First-principles data

ZrCu2Te2Se [C2/m], negative charge carriers (e⁻) / r2SCAN with spin–orbit coupling (remark: The undoped crystal's own electrons and holes change the coefficient by 10 μV/K or more up to 10¹⁸ per cm³ at 300 K, up to 10¹⁹ at 600 K and up to 10²⁰ at 900 K, and the second set's often at heavier doping and lower temperature too. Those values, of which some even have their sign reversed, hang on the gap, and on giving electrons and holes the same relaxation time. r2SCAN usually makes a gap too narrow. HSE06 gives these bands a gap of 0.60 eV) / Seebeck coefficient at 900 K and a carrier concentration of 1e+18 cm⁻³: 53 uV/K / Seebeck coefficient at 900 K and a carrier concentration of 1e+20 cm⁻³: -200 uV/K / Seebeck coefficient at 900 K and a carrier concentration of 1e+21 cm⁻³: -79 uV/K
GeAsSe [C2/m], positive charge carriers (holes) / r2SCAN with spin–orbit coupling (remark: The undoped crystal's own electrons and holes change the coefficient by 10 μV/K or more up to 10¹⁸ per cm³ at 600 K and up to 10¹⁹ at 900 K, and the second set's often at heavier doping and lower temperature too. Those values, of which some even have their sign reversed, hang on the gap, and on giving electrons and holes the same relaxation time. r2SCAN usually makes a gap too narrow. HSE06 gives these bands a gap of 1.06 eV) / largest ratio of power factor to scattering time at 300 K: 13 ×10¹⁰ W/(m K² s) / largest ratio of power factor to scattering time at 600 K: 33 ×10¹⁰ W/(m K² s) / largest ratio of power factor to scattering time at 900 K: 49 ×10¹⁰ W/(m K² s)
CH3NH3InI3 [Pm] / r2SCAN+rVV10 / 2p-projected local density of states at the Fermi level per eV per nitrogen atom: 0.001 / 1s-projected local density of states at the Fermi level per eV per hydrogen atom: 0.001 / 5s-projected local density of states at the Fermi level per eV per indium atom: 0.41 / 5p-projected local density of states at the Fermi level per eV per indium atom: 0.10 / 2p-projected local density of states at the Fermi level per eV per carbon atom: 0.001 / 5p-projected local density of states at the Fermi level per eV per iodine atom: 0.15
MnZnO2 [Pna21] / r2SCAN+U / bulk modulus B: 134 GPa
interface of InGaN (12.5% In) with InGaN (37.5% In) grown on In0.25Ga0.75N(0001) / HSE06 with spin–orbit coupling (remark: this method failed a lab check: barrier for holes) / VBM of In0.125Ga0.875N relative to In0.375Ga0.625N: -0.195 eV
Y3CeK4Te8 [R-3m] / r2SCAN+rVV10 / K 3p electron count per atom (filled states): 6.0 / potassium 3p band centre (filled states only, valence band top at zero): -14.40 eV / Ce 5d electron count per atom (filled states): 1.8 / Ce 4f electron count per atom (filled states): 1.2 / cerium 4f band centre (filled states only, valence band top at zero): -0.17 eV / Y 4d electron count per atom (filled states): 1.8
Cu3Ti2 [P4/nmm], Cu–Ti exchange defect, charge: 0 / r2SCAN meta-GGA / formation energy of a close antisite pair: 1.47 eV
AlInAg2SeS3 [P1] / r2SCAN+D4 / electron effective mass m*: 0.18 m₀
β-K2CO3 [C2/c], Ag_K defect, site 4e at 0 0.33 0.25, in the growth that favours it most / r2SCAN with HSE06 band edges / formation energy (charge +1, Fermi level at VBM): -1.12 eV / formation energy (charge 0, Fermi level at VBM): 0.49 eV / formation energy (charge -1, Fermi level at VBM): 4.81 eV / formation energy (charge -2, Fermi level at VBM): 8.89 eV
Co2Y2Si2C(20-3) slab [C2/m] / r2SCAN meta-GGA / work function φ: 3.16 eV
SnYMg14 [Amm2], Ag_Mg defect (site 4 of 7), 1 in 42 / OFR2 / density of electronic states g(E) within roughly 0.4 eV on either side of the Fermi level: 0.460 states/eV per atom
RhBiTe [P213], temperature: 300 / Boltzmann equation in r2SCAN / κl,avg (300 K, phonon BTE, r2SCAN): 9.63 W m-1 K-1 / lattice thermal conductivity along the least conductive direction at 300 K (BTE, r2SCAN): 9.63 W m-1 K-1 / ratio of largest to smallest principal lattice thermal conductivity at 300 K from the phonon Boltzmann equation at the r²SCAN level: 1.00 / mean relative phonon linewidth at 300 K (BTE, r2SCAN): 0.40 % / coherence fraction κC/(κP + κC) at 300 K from r2SCAN BTE calculations: 0.81 %